At the r2SCAN meta-GGA level, Ir$_{2}$In$_{2}$B [Immm] shows a cell volume of 159.5 Å³ and a number of atoms in the cell of 10.
According to DFT (PBEsol), BaSrTi2O6 [Imm2] has a cell volume (20 atoms) of 246.8 Å³.
According to DFT-LDA, BaSr3Si8 [P-3m1] has a cell volume of 274.1 Å³ and a number of formula units Z of 1.
According to HSE06 hybrid DFT, Li$_{2}$CrO$_{3}$ [Immm] has a cell volume (Z = 2) of 96.72 Å³ and a volume per atom of 8.060 Å³.
According to r2SCAN meta-GGA, Rb$_{8}$In$_{11}$ [R$\bar{3}$c] has a cell volume (hexagonal axes, Z = 6) of 4868 Å³.
At the DFT-LDA level, Ge$_{3}$HfSi$_{2}$N$_{8}$ [C2] shows a cell volume (28 atoms) of 304.9 Å³ and a volume per atom of 10.89 Å³.
According to DFT (PBE), Cu$_{6}$RuPdN$_{2}$ [P4/mmm] has a cell volume (10 atoms) of 117.3 Å³ and a volume per atom of 11.73 Å³.
At the r²SCAN+rVV10 level, C16H14N2O3S2 [P-1] shows a cell volume (Z = 2) of 745.2 Å³.
According to SevenNet-l3i5 (machine-learned potential), W$_{2}$GeSi$_{3}$ [Amm2] has a cell volume of 169.6 Å³, a number of formula units Z of 2 and a volume per atom of 14.13 Å³.
According to BLYP, SrIn$_{2}$O$_{4}$ [Pnma] has a cell volume (Z = 4) of 398.7 Å³.
According to r²SCAN+rVV10, Sn$_{2}$In$_{2}$Te$_{5}$ [P$\bar{3}$m1] has a cell volume (Z = 1) of 284.4 Å³.
According to MACE-MPA-0 (machine-learned potential), LaAgO$_{3}$ [P6$_{3}$cm] (remark: doubtful) has a cell volume (Z = 6) of 476.6 Å³.
At the PET-OMAD-S (machine-learned potential) level, AgPdZnSi$_{2}$ [C2] shows a cell volume of 165.2 Å³, a number of atoms in the cell of 10 and a volume per atom of 16.52 Å³.
At the PET-OMat-S (machine-learned potential) level, BaNiO3 [P63mc, No. 186] shows a cell volume (10 atoms) of 136.3 Å³.
According to PET-OMat-S (machine-learned potential), PtPdTi$_{2}$Ge$_{4}$ [Pm] has a cell volume of 135.9 Å³ and a number of atoms in the cell of 8.
At the DFT (PBEsol) level, Sc$_{4}$PtCu$_{2}$Ga [R$\bar{3}$m] shows a cell volume (hexagonal axes) of 411.5 Å³ and a number of formula units Z of 3.
At the r2SCAN meta-GGA level, PbGaF$_{7}$ [Imma] shows a cell volume (Z = 4) of 567.7 Å³.
According to PET-MAD-S 1.6 (machine-learned potential), TiMo$_{2}$WGe$_{8}$ [Pm] has a cell volume (Z = 1) of 189.6 Å³.
At the r2SCAN meta-GGA level, ZrPtSi [P6$_{3}$mc] shows a cell volume (6 atoms) of 103.2 Å³.
According to r2SCAN meta-GGA, KNaMoO$_{4}$ [P2$_{1}$/m] has a cell volume of 250.0 Å³, a number of formula units Z of 2 and a volume per atom of 17.86 Å³.
At the r²SCAN+rVV10 level, C4H7AsO2S2 [Fdd2] shows a cell volume (Z = 16) of 2668 Å³.
According to PET-OMat-S (machine-learned potential), CaNi$_{4}$Sn$_{6}$ [I$\bar{4}$2m] has a cell volume (22 atoms) of 439.8 Å³ and a volume per atom of 19.99 Å³.
At the DFT (PBEsol) level, MoAs$_{2}$ [C2/m] shows a cell volume (Z = 4) of 199.2 Å³ and a volume per atom of 16.60 Å³.
At the r2SCAN meta-GGA level, Ca$_{2}$SiS$_{4}$ [Pnma] shows a cell volume (28 atoms) of 690.5 Å³.
According to r2SCAN meta-GGA, β-PbTeO$_{3}$ has a cell volume (20 atoms) of 345.2 Å³.
According to DFT (PBEsol), alpha-BeH$_{2}$ [Ibam] has a cell volume of 263.5 Å³ and a number of formula units Z of 12.
At the DFT (PBE) level, Sn2ZrTiO4S2 [I4mm] shows a cell volume of 354.8 Å³, a number of formula units Z of 2 and a volume per atom of 17.74 Å³.
According to PET-OMat-S (machine-learned potential), CaSn$_{2}$Se$_{3}$ [Immm] has a cell volume (12 atoms) of 332.8 Å³.
At the MACE-MPA-0 (machine-learned potential) level, Ag$_{2}$VNbO$_{6}$ [Fm$\bar{3}$m] shows a cell volume (40 atoms) of 486.5 Å³.
According to r2SCAN meta-GGA, Ca$_{2}$BC$_{2}$ [I4/mmm] has a cell volume (10 atoms) of 154.3 Å³.
According to B3LYP, ZrCl4 [P2/c] (remark: it relaxed far from the starting structure) has a cell volume of 748.6 Å³ and a number of atoms in the cell of 10.
According to PBE+D3(BJ), HfGe2TiO8 [Pmm2] has a cell volume of 134.2 Å³ and a number of atoms in the cell of 12.